Computed values

pyrochlore Nb2Hg2O7; r²SCAN; E_f: -2.00 eV/atom
tetragonal Sn2InRhBa (#107); r²SCAN; fraction of incident solar radiation absorbed by a flat surface: 41 %; localized surface plasmon resonance quality factor −ε_1/ε_2 at 633 nm: 0.52; reflectance R at λ = 633 nm: 57 %; luminous transmittance in daylight (10 nm film): 42 %; variation of reflectance R with polarisation at 633 nm: 0 points; ⟨ε_2^inter⟩ (λ = 800–2500 nm): 38.8